First-principles data

| crystal | symmetry | functional | remark | result |
|---|---|---|---|---|
| CuMg2GaS4 (copper magnesium gallium sulfide) | No. 121 | r²SCAN | signs depend on the cell's orientation | clamped-ion electro-optic coefficient r63 -0.30 pm/V; clamped-ion electro-optic coefficient r41 -0.32 pm/V |
| cubic YOF | F-43m | r²SCAN | signs depend on the cell's orientation | clamped-ion electro-optic coefficient r41 -2.08 pm/V |
| β-Na2ThF6 | - | r²SCAN | signs depend on the cell's orientation | clamped-ion electro-optic coefficient r11 0.30 pm/V; clamped-ion electro-optic coefficient r41 0.00 pm/V |
| AsSeS | No. 4 | r²SCAN and r²SCAN+rVV10 | signs depend on the cell's orientation | clamped-ion electro-optic coefficient r22 0.20 pm/V; clamped-ion electro-optic coefficient r12 -1.23 pm/V; clamped-ion electro-optic coefficient r41 0.87 pm/V; clamped-ion electro-optic coefficient r43 -0.45 pm/V; clamped-ion electro-optic coefficient r61 -1.41 pm/V; clamped-ion electro-optic coefficient r52 0.76 pm/V |